formula & symmetry & functional & result \\
\hline
Fr2RbGdF6 & Fm-3m & r²SCAN + SOC & m_orb(Gd) for M ∥ a 0.012 Bohr magnetons \\
Mg2CrTi3S8 & R-3m & r²SCAN + SOC & m_orb(Ti) for M ∥ a -0.013 Bohr magnetons \\
CrCo14Ni & P4/mmm & r²SCAN + SOC & chromium orbital moment m_orb for S ∥ c -0.006 Bohr magnetons; m_orb(Cr) for M ∥ a -0.002 Bohr magnetons; m_orb(Ni) for M ∥ a 0.044 Bohr magnetons \\
Ni3RuRh3 & P63/m & r²SCAN + SOC & nickel orbital moment m_orb for S ∥ c 0.049 Bohr magnetons; m_orb(Ni) for M ∥ a 0.053 Bohr magnetons; m_orb(Ru) for M ∥ a -0.009 Bohr magnetons \\
Cs2InCrF6 & Fm-3m & r²SCAN + SOC & orbital moment μL of Cr with magnetisation parallel to [1 1 −1] -0.026 Bohr magnetons; orbital moment μL of Cr with magnetisation parallel to [1 −1 0] -0.026 Bohr magnetons \\
Ca3Fe4P4 & I-43m & r²SCAN + SOC & m_orb(Fe) for M ∥ a 0.044 Bohr magnetons \\
Mn2CoInC & P4/mmm & r²SCAN + SOC & cobalt orbital moment m_orb for S ∥ c 0.074 Bohr magnetons; indium orbital moment m_orb for S ∥ c -0.003 Bohr magnetons; m_orb(Co) for M ∥ a 0.048 Bohr magnetons; m_orb(In) for M ∥ a -0.003 Bohr magnetons \\
Zr3VTe8 & C2/m & r²SCAN + SOC & m_orb(V) for M ∥ a -0.029 Bohr magnetons \\